Simulation summary

compound & symmetry & case & theory & remark & result & experiment \\
\hline
MgZr$_2$Pt & P4mm, No. 99 & - & r2SCAN & - & electrons per atom (filled shells, Zr 4d) 3.1; band centre from the Fermi level (filled shells, Zr 4d) -1.76 eV; electrons per atom (filled shells, Pt 5d) 9.1; band centre from the Fermi level (filled shells, Pt 5d) -3.84 eV & - \\
Pt$_2$GaCrO$_8$ & Cmmm, No. 65 & - & r2SCAN & - & sizes of spin moments (with spin-orbit coupling, Cr) 1.68 μB; net spin moment (with spin-orbit coupling) 1.23 μB per formula unit & - \\
monoclinic zinc diarsenide(001) surface & - & outermost layer 2 As, subsurface ZnAs, from the bulk band edges & r2SCAN & - & surface electron affinity 4.57 eV & - \\
SbOF$_3$(100) surface & P$\bar{1}$, No. 2 & outermost layer F, subsurface F and F & r2SCAN+rVV10 & - & surface energy 0.10 J/m2 & - \\
Sc$_2$WO$_6$ & Pbcn, No. 60 & - & r2SCAN+U & - & net magnetic moment 0.00 μB/atom & - \\
MnZrTe$_3$ & P2$_1$/m, No. 11 & 300 K & r2SCAN+rVV10 & - & lattice thermal conductivity 1.8 W/(m K); isotopically pure lattice thermal conductivity 1.8 W/(m K); lattice thermal conductivity in 100 nm grains 1.3 W/(m K); lattice thermal diffusivity 1.2 mm²/s; isochoric heat capacity 1.50 MJ/(m³ K); heat capacity weighted anharmonic linewidth percent of frequency 2.3 & - \\
Hf$_2$N$_2$S(0001) surface & P$\bar{3}$m1, No. 164 & outermost layer half a plane of S, subsurface Hf, from the bulk band edges & r2SCAN & - & surface electron affinity 5.17 eV & - \\
NaPrP$_2$S$_6$ & P2$_1$/c, No. 14 & - & r2SCAN & - & elastic constant (C46) -5.3 GPa & - \\
Ca$_6$S$_5$Se & C2/m, No. 12 & at a pressure of 6 GPa & r2SCAN & - & lattice constant a 6.831 Å; lattice constant b 11.83 Å; lattice constant c 6.830 Å; density 3.062 g/cm³; mean distance to the nearest neighbour 2.763 Å; shortest distance from Se to its first shell of neighbours 2.833 Å & - \\
YAg$_2$Cl$_5$ & C2/c, No. 15 & - & r2SCAN+rVV10 & - & electrons per atom (filled shells, Ag 4d) 9.9; band centre from the valence band top (filled shells, Ag 4d) -1.82 eV; electrons per atom (filled shells, Y 4d) 1.6; electrons per atom (filled shells, Cl 3p) 5.5; band centre from the valence band top (filled shells, Cl 3p) -2.97 eV & - \\
C4H5CuN2S3 & P21/c & - & r2SCAN+rVV10 & - & energy above hull 188 meV/atom; cohesive energy 4.40 eV/atom; density 2.18 g/cm³ & - \\
Ag2CdI4 & I-42m & - & r2SCAN+rVV10 & - & net magnetic moment 0.00 μB/atom & - \\
iridium triarsenide & Im$\bar{3}$, No. 204 & - & OFR2 & - & isotropic shear modulus 93.4 GPa; isotropic Young's modulus 232 GPa; isotropic Poisson's ratio 0.241; elastic constant C11 286 GPa; elastic constant C12 80.3 GPa; elastic constant C13 80.3 GPa & - \\
LaZrNbN$_3$ & P2$_1$/m, No. 11 & - & r2SCAN & - & interband ε2 (3 eV) 9.6; interband ε2 (5 eV) 6.3 & - \\
ferroelectric orthorhombic zirconia (210) covered by gold (111) & - & - & r2SCAN+rVV10 with HSE06 band edges & this method failed a lab check: a barrier's change between two metals on one substrate & electron barrier 2.61 eV; hole barrier 2.89 eV & Au on ZrO2: Schottky barrier for electrons = 3.5 eV (ALD film on (100) Si, internal photoemission) \\
YAgHfS$_4$ & Imma, No. 74 & 600 K & r2SCAN & - & cubic forces at classical thermal displacements percent of harmonic 28; four phonon percent of heat carrying phonons scattering 16; tunnelling percent of conductivity 23 & - \\